Reported measurements

Measurements on YbBiPt (F-43m, half-Heusler, MgAgAs type, approximate, low temperature) yield a Sommerfeld coefficient of 8001 mJ/(mol K²).